Simulation summary

Q: What does r2SCAN give for Zn2MgPBr3 (space group Pm)?
A: The softest optical mode frequency at q = 0 (negative if unstable) is 44.32 cm⁻¹, the relative permittivity εr (electronic contribution, averaged over directions) is 4.199 and the zero-frequency electronic refractive index (directional average) is 2.049.

Task: estimate the HSE06 result for H_{i}–Si_{Ge} in hexagonal GeO2 (remark: the host may rearrange around Si_Ge–H_i(-1)).
Answer: (−/+) transition level above the valence band 4.77 eV and (−/+) transition level below the conduction band 0.70 eV

Q: What does r2SCAN give for KCu2Se2O10H2 (space group C2/m)?
A: The H–O nearest-neighbor distance is 1.00 angstrom, the Se–O nearest-neighbor distance is 1.61 angstrom, the Cu–O nearest-neighbor distance is 1.87 angstrom and the K–O nearest-neighbor distance is 2.69 angstrom.

Q: What does HSE06 give for Cr2MnZnF8 (space group C2/m)?
A: The calculated minimum direct band gap is 3.34 eV.

Q: What does HSE06 give for Mn3Fe2Si3 (space group P63/mcm)?
A: The density of states N(E) averaged over approximately EF ± 0.4 eV is 0.273 states/eV per atom, the near-EF spin polarization is -23.82 % and the largest atomic spin magnetic moment is 3.338 μB.

Q: What does r2SCAN+rVV10 give for the V_{Se} (q = 0) defect (site 1 of 4) in ordered W0.5Mo0.5Se2 (space group R3m) (24-atom supercell, referenced to the pure elements)?
A: The E_f is 3.32 eV.

Q: What does r2SCAN+rVV10 give for Cu4HfTe4 (space group I-42m) (at 600 K)?
A: The force from third-order IFCs as % of that from second-order IFCs at classical thermal displacements is 28, the percentage contribution of four-phonon processes to the scattering of heat-carrying phonons is 17 and the coherences' conductivity κC as a percentage of total lattice thermal conductivity is 8.

Q: What does HSE06 give for GaAuHf4N2 (space group P-6m2)?
A: The calculated bandgap energy is 0.00 eV.

Task: estimate the SevenNet-l3i5+D3(BJ) (machine-learned potential) result for ordered Mg0.25Cd0.75F2 (space group Immm).
Answer: volume per atom 14.5 Å³/atom

Q: What does r2SCAN + spin-orbit coupling give for p-type carriers in AlZnON (space group Pmc21)?
A: The S at carrier concentration 1e+18 cm⁻³ and T = 300 K is 565 uV/K, the S at carrier concentration 1e+19 cm⁻³ and T = 300 K is 371 uV/K, the S at carrier concentration 1e+20 cm⁻³ and T = 300 K is 205 uV/K and the S at carrier concentration 1e+21 cm⁻³ and T = 300 K is 79 uV/K.

Q: What does r2SCAN give for pyrite FeS2 (space group Pa-3)?
A: The ν of the strongest IR band is 402 cm⁻¹, the maximum IR mode intensity is 1086 km/mol, the infrared intensity sum is 1213 km/mol and the highest polar LO phonon frequency is 440 cm⁻¹.

Q: What does r2SCAN with HSE06 band edges give for the Ni2Si–Si(001) interface, with Zr segregation (remark: this method failed its lab check)?
A: The Schottky barrier Φn is 0.51 eV and the Schottky barrier Φp is 0.61 eV.